In3Ga2Al2P7 (R3m) was studied in PBEsol, where its unit cell volume (hexagonal axes, 42 atoms) equals 941.1 Å³.

WMoS2Se2 (Cm) was studied in GFN1-xTB (tight binding), where its unit cell volume (12 atoms) equals 217.5 Å³.

SrIBr (strontium bromide iodide) (Pnma) was studied in r2SCAN, where its cell volume equals 406.8 Å³, its number of atoms in the cell equals 12 and its volume per atom equals 33.90 Å³.

Within PBEsol, BaNiF4 (barium nickel fluoride) (Cmc21) is found to have a cell volume V (Z = 4) of 345.6 Å³.